DFT results

## Ir3Ru2Y2B4 [Fmmm], 99Ru Mössbauer spectrum
DFT-r2SCAN results
isomer shift (IS) at the Ru site relative to Ru metal: -0.31 mm/s
e²qQ for Ru: 0.37 mm/s
electric field gradient V_zz at Ru: 4.76 ×10²¹ V/m²
asymmetry parameter η of the Ru EFG tensor: 0.61

## RuZr2Sc [Immm], 99Ru Mössbauer spectrum
DFT-r2SCAN results
isomer shift (IS) at the Ru site relative to Ru metal: 0.04 mm/s
e²qQ for Ru: -0.61 mm/s
electric field gradient V_zz at Ru: -7.90 ×10²¹ V/m²
asymmetry parameter η of the Ru EFG tensor: 0.72

## RuNiLi4O6 [C2], 99Ru Mössbauer spectrum
DFT-r2SCAN results
isomer shift (IS) at the Ru site relative to Ru metal: 0.10 mm/s
e²qQ for Ru: 0.23 mm/s
electric field gradient V_zz at Ru: 2.94 ×10²¹ V/m²
asymmetry parameter η of the Ru EFG tensor: 0.56

## Ru2ScGe [P4/mmm], 99Ru Mössbauer spectrum
DFT-r2SCAN results
isomer shift (IS) at the Ru site relative to Ru metal: -0.48 mm/s
e²qQ for Ru: -0.32 mm/s
electric field gradient V_zz at Ru: -4.17 ×10²¹ V/m²
asymmetry parameter η of the Ru EFG tensor: 0.93

## ScNiRuSn [F-43m], 99Ru Mössbauer spectrum
DFT-r2SCAN results
isomer shift (IS) at the Ru site relative to Ru metal: -0.45 mm/s
e²qQ for Ru: 0.00 mm/s